DFT results

Compound; Space group; System; Functional; Remark; Result; experiment
BeK2O2; #14; -; r²SCAN; -; "electron Frohlich coupling 3.27; electron polaron binding 148 meV; electron polaron mass 0.96 m_e; mean longitudinal polar phonon 43 meV"; -
Co2LaMgP2; #164; -; SevenNet-l3i5 (machine-learned potential); -; lowest optical phonon at the zone centre (negative if imaginary) 89.92 cm⁻¹; -
AgGa2Sc; #63; -; r²SCAN; -; formation energy -0.41 eV/atom; -
La6Au2NS; P21/c; -; r2SCAN+rVV10; -; "electrons per atom (filled shells, N 2p) 3.9; band centre from the Fermi level (filled shells, N 2p) -3.06 eV; electrons per atom (filled shells, S 3p) 4.4; band centre from the Fermi level (filled shells, S 3p) -4.46 eV"; -
Co2FeNiZr8; #89; superlattice period 1 + 1; MACE-MPA-0 (machine-learned potential); -; volume 18.6 Å³/atom; -
HfZrCo2; P4/mmm; -; r²SCAN; -; "plasma frequency 4.77 eV; rms Fermi velocity 5.62 ×10⁵ m/s; resistivity times mean free path 12.6 ×10⁻¹⁶ Ω m²; lowest plasma frequency 4.70 eV; highest plasma frequency 4.89 eV; resistivity times mean free path along best axis 11.9 ×10⁻¹⁶ Ω m²"; -
BaOTeZn; #186; hole carriers; HSE06+SOC; -; "Seebeck coefficient at 600 K (doping 1e+18 per cm³) 493 μV/K; Seebeck coefficient at 600 K (doping 1e+19 per cm³) 299 μV/K; Seebeck coefficient at 600 K (doping 1e+20 per cm³) 132 μV/K; Seebeck coefficient at 600 K (doping 1e+21 per cm³) 45 μV/K"; -
amorphous CaxSr1−xO (x = 0.6)/GaN insulator-semiconductor interface; -; -; r2SCAN with hybrid band edges; "a learned potential made the glass; this method failed a lab check: barrier for electrons"; electron barrier 0.856 eV; -
CsNdCdTe3; Cmcm; -; HSE06+D3; -; formation energy -1.28 eV/atom; -
F7LaSr2; #156; -; r²SCAN; -; calculated band gap 6.42 eV; -
C2LaRh; #76; -; r²SCAN; -; elastic constant (C16) -0.8 GPa; -
AuC2PSc4; #187; -; r²SCAN; -; "electrons per atom (filled shells, Sc 3d) 1.7; electrons per atom (filled shells, Au 5d) 9.7; band centre from the Fermi level (filled shells, Au 5d) -5.03 eV; electrons per atom (filled shells, C 2p) 3.5; band centre from the Fermi level (filled shells, C 2p) -2.04 eV; electrons per atom (filled shells, P 3p) 4.0"; -
WRhZn; P4/nmm; -; r²SCAN; -; resistivity times mean free path along worst axis 21.9 ×10⁻¹⁶ Ω m²; -
B1 CaTe; -; -; MS2; -; lattice constant a 6.378 Å; a = 6.34 Å (rock-salt, 298 K)
AlN2Sc; #166; under uniaxial strain of -2.4% in the [11-20] direction; r²SCAN; -; calculated smallest direct gap 2.937 eV; -
AlO9V3; #15; n-type conduction; r2SCAN+SOC; The electrons are so heavy that they may hop rather than move in bands, which the calculation assumes; "highest power factor over relaxation time (300 K) 5.8 ×10¹⁰ W/(m K² s); highest power factor over relaxation time (600 K) 7.4 ×10¹⁰ W/(m K² s); highest power factor over relaxation time (900 K) 7.6 ×10¹⁰ W/(m K² s)"; -
F8MnSb2; #12; -; r2SCAN+U+rVV10 and HSE06; -; static dielectric constant 12.7; -
Cs2F2H4K3Na; #5; biaxial ε_∥ = +1.5%, (001) plane; PBEsol; -; "energy relative to the unstrained cell 0.903 meV/atom; mean in-plane stress, positive in tension 0.415 GPa"; -
Y2PdSn; P21/m; -; r²SCAN; -; "absorption of a small sphere in water (400 to 700 nm) 23 μm²/μm³; absorption of a small sphere in water (700 to 1350 nm) 5.2 μm²/μm³"; -
CdPt3; #166; -; HSE06; -; density of states within about 0.4 eV of the Fermi level 0.682 states/eV per atom; -
Sc3Zn2Sn; Cmmm; -; r²SCAN; -; "colour CIELAB (L*) 78; colour CIELAB (a*) 1; colour CIELAB (b*) 4; colour CIELAB (C*) 4"; -
vertical GeS/PdS2 heterostructure of monolayers; -; -; r2SCAN+rVV10; -; "binding energy 18.4 meV/Å²; spacing 3.09 Å; interface dipole -0.0155 eV"; -
Bi2Ca3Sb (10-10); #193; d_slab = 7.2 Å; SCAN+rVV10; -; calculated band gap 0.00 eV; -
(N3S4)(NO3); P21/c; (11-2) surface; r2SCAN+rVV10; -; surface energy 0.20 J/m2; -
SrBiCuSe3; P21/m; -; r2SCAN+SOC; The undoped crystal's own electrons and holes change the coefficient by 10 μV/K or more up to 10¹⁸ per cm³ at 300 K, up to 10¹⁹ at 600 K and up to 10²⁰ at 900 K, and the second set's often at heavier doping and lower temperature too. Those values, of which some even have their sign reversed, hang on the gap, and on giving electrons and holes the same relaxation time. r2SCAN usually makes a gap too narrow. HSE06 gives these bands a gap of 0.93 eV; "undoped Seebeck coefficient (best conducting, 300 K) -203 μV/K; undoped Seebeck coefficient (best conducting, 600 K) -95 μV/K; undoped Seebeck coefficient (best conducting, 900 K) -59 μV/K; undoped Seebeck coefficient (second, 300 K) -667 μV/K; undoped Seebeck coefficient (second, 600 K) -379 μV/K; undoped Seebeck coefficient (second, 900 K) -283 μV/K"; -
As4Sr5; #64; -; HSE06+SOC; -; "undoped Seebeck coefficient with scattering by density of states (600 K) 605 μV/K; undoped Seebeck coefficient with scattering by density of states (900 K) 382 μV/K"; -
C28Cl14O6; #14; -; PBEsol+D3; doubtful: it includes the strain energy of another functional's geometry; formation energy -0.15 eV/atom; -
chalcopyrite CuGaSe2; I-42d; -; r2SCAN+D3(BJ)-ATM; -; calculated smallest direct gap 0.622 eV; band gap 1.68 eV (bulk)
Cl2OTa; #12; -; r2SCAN+rVV10; -; "density 5.60 g/cm³; energy above competing phases -3 meV/atom; cohesive energy 5.57 eV/atom"; -
O11Pr2Te4; #15; -; r²SCAN; -; "rms displacement along one axis at 298 K (Pr) 0.082 Å; rms displacement along one axis at 298 K (Te) 0.088 Å; rms displacement along one axis at 298 K (O) 0.109 Å"; -
FeMnPd2; #139; -; SevenNet-l3i5 (machine-learned potential); "not the ground state; without LO-TO splitting"; highest zone-center phonon 198 cm-1; -
Cu2Pu; #74; -; r²SCAN; metallic, and in good metals electrons carry most of the heat; "bulk over shear modulus 2.83; longitudinal sound speed 3.25 km/s; transverse sound speed 1.59 km/s; mean sound speed 1.79 km/s; Debye temperature 204 K; minimum lattice thermal conductivity 0.53 W/(m K)"; -